Computed values

MnSnS4 in P2/m | r²SCAN+rVV10 | sizes of spin moments (with spin-orbit coupling, Mn): 3.10 μB
RaGd<sub>2</sub>PdO<sub>5</sub> in No. 127 | r2SCAN | sizes of spin moments (with spin-orbit coupling, Gd): 6.82 μB
Na<sub>2</sub>PbTcCl<sub>8</sub> in No. 10 | r²SCAN+rVV10 | sizes of spin moments (with spin-orbit coupling, Tc): 2.00 μB
Sr<sub>2</sub>YNpS<sub>6</sub> in No. 14 | r²SCAN+rVV10 | sizes of spin moments (with spin-orbit coupling, Np): 2.13 μB
Sr<sub>3</sub>Mn<sub>2</sub>TaO<sub>9</sub> in No. 164 | r²SCAN+U | sizes of spin moments (with spin-orbit coupling, Mn): 2.99 μB
AgCrHfSe<sub>4</sub> in No. 74 | r2SCAN | sizes of spin moments (with spin-orbit coupling, Cr): 2.97 μB
PdTeO4 in Pbcn | r2SCAN | sizes of spin moments (with spin-orbit coupling, Pd): 1.17 μB
MnRuIrSi in No. 216 | r2SCAN | sizes of spin moments (with spin-orbit coupling, Mn): 3.60 μB
Ga2UBr8 in C2/m | r²SCAN+rVV10 | sizes of spin moments (with spin-orbit coupling, U): 1.84 μB | net spin moment (with spin-orbit coupling): 1.90 μB per formula unit
FePd4PtP in P4/mmm | r2SCAN | sizes of spin moments (with spin-orbit coupling, Fe): 3.62 μB | sizes of spin moments (with spin-orbit coupling, Pt): 0.25 μB
NaAmW2O8 in I-4 | r2SCAN | sizes of spin moments (with spin-orbit coupling, Am): 5.34 μB | net spin moment (with spin-orbit coupling): 5.84 μB per formula unit
BaMnSn2Br8 in P-1 | r²SCAN+U+rVV10 | sizes of spin moments (with spin-orbit coupling, Mn): 4.53 μB
TiNb14Ir in Cmmm | r2SCAN | sizes of spin moments (with spin-orbit coupling, Ti): 0.43 μB | net spin moment (with spin-orbit coupling): 1.03 μB per formula unit
RbRa2Ni2F9 in R3m | r²SCAN+U | sizes of spin moments (with spin-orbit coupling, Ni): 1.72 μB
Ba<sub>3</sub>Hf<sub>2</sub>VO<sub>9</sub> in No. 12 | r²SCAN+U | sizes of spin moments (with spin-orbit coupling, V): 0.79 μB
Na<sub>2</sub>MgPaS<sub>4</sub> in No. 10 | r2SCAN | sizes of spin moments (with spin-orbit coupling, Pa): 0.67 μB
MoZnSn<sub>4</sub> in No. 140 | r2SCAN | sizes of spin moments (with spin-orbit coupling, Mo): 0.31 μB | net spin moment (with spin-orbit coupling): 0.46 μB per formula unit
Sr2MnReO6 in P21/c | r2SCAN | sizes of spin moments (with spin-orbit coupling, Mn): 3.87 μB | sizes of spin moments (with spin-orbit coupling, Re): 0.38 μB | net spin moment (with spin-orbit coupling): 3.69 μB per formula unit
U<sub>4</sub>Ru<sub>7</sub>As<sub>6</sub> in No. 229 | r2SCAN | sizes of spin moments (with spin-orbit coupling, U): 1.75 μB
MnAu<sub>2</sub> in No. 139 | r2SCAN | sizes of spin moments (with spin-orbit coupling, Mn): 4.13 μB | net spin moment (with spin-orbit coupling): 4.17 μB per formula unit
Ta<sub>2</sub>MnRh in No. 123 | r2SCAN | sizes of spin moments (with spin-orbit coupling, Ta): 0.18 μB | sizes of spin moments (with spin-orbit coupling, Mn): 3.28 μB | net spin moment (with spin-orbit coupling): 2.59 μB per formula unit
VOI2Br in C2/m | r²SCAN+rVV10 | sizes of spin moments (with spin-orbit coupling, V): 0.56 μB | net spin moment (with spin-orbit coupling): 0.33 μB per formula unit
Cu<sub>2</sub>PtF<sub>6</sub> in No. 15 | r²SCAN+rVV10 | sizes of spin moments (with spin-orbit coupling, Cu): 0.62 μB | net spin moment (with spin-orbit coupling): 0.00 μB per formula unit
NaCuTiTeSe<sub>2</sub> in No. 11 | r2SCAN | sizes of spin moments (with spin-orbit coupling, Ti): 0.20 μB
HfMn2 in P63/mmc | r2SCAN | sizes of spin moments (with spin-orbit coupling, Hf): 0.22 μB
CaNp<sub>2</sub>Cl<sub>8</sub> in No. 12 | r²SCAN+rVV10 | sizes of spin moments (with spin-orbit coupling, Np): 3.56 μB
K<sub>3</sub>CrPu<sub>3</sub>S<sub>8</sub> in No. 166 | r²SCAN+rVV10 | sizes of spin moments (with spin-orbit coupling, Cr): 2.90 μB | sizes of spin moments (with spin-orbit coupling, Pu): 4.32 μB | net spin moment (with spin-orbit coupling): 16.56 μB per formula unit
UOBr<sub>3</sub> in No. 12 | r²SCAN+rVV10 | sizes of spin moments (with spin-orbit coupling, U): 0.85 μB
Sr<sub>2</sub>EuI<sub>6</sub> in No. 12 | r²SCAN+rVV10 | sizes of spin moments (with spin-orbit coupling, Eu): 6.91 μB | net spin moment (with spin-orbit coupling): 6.98 μB per formula unit
GaWMoO6 in Pc | r²SCAN+U | sizes of spin moments (with spin-orbit coupling, W): 0.45 μB | sizes of spin moments (with spin-orbit coupling, Mo): 1.11 μB
CsRb<sub>2</sub>PtO<sub>4</sub> in No. 71 | r2SCAN | sizes of spin moments (with spin-orbit coupling, Pt): 0.83 μB | sizes of spin moments (with spin-orbit coupling, O): 0.38 μB
BaAc<sub>2</sub>Mn<sub>2</sub>O<sub>7</sub> in No. 139 | r²SCAN+U | sizes of spin moments (with spin-orbit coupling, Mn): 3.52 μB | net spin moment (with spin-orbit coupling): 8.00 μB per formula unit